DFT results

- vacancy-ordered double perovskite Cs$_{2}$WCl$_{6}$: r2SCAN meta-GGA volume of the conventional unit cell (Z = 4) 1091 Å³, volume per atom 30.30 Å³
- ordered MgSi$_{0.5}$Ge$_{0.5}$O$_{3}$ [Cm, #8]: r2SCAN meta-GGA unit cell volume 213.6 Å³, number of atoms in the cell 20
- InScN2 [C2/m]: PET-OMat-S (machine-learned potential) unit cell volume (16 atoms) 196.7 Å³
- PtSc2ZrO6 [Cm]: r2SCAN meta-GGA unit cell volume 240.4 Å³, number of atoms in the cell 20
- OCl2 [I41/amd]: DFT-LDA cell volume V (Z = 8) 428.1 Å³
- InScGa$_{2}$O$_{6}$ [R3, #146]: MACE-MPA-0 (machine-learned potential) unit cell volume (hexagonal axes, Z = 3) 338.0 Å³
- Cu$_{4}$Al$_{4}$TeS$_{7}$ [Pm, #6]: SCAN volume of the conventional unit cell 307.5 Å³, number of formula units Z 1
- Ca$_{2}$P$_{6}$O$_{17}$ [P2$_{1}$, #4]: r2SCAN meta-GGA unit cell volume (Z = 2) 753.5 Å³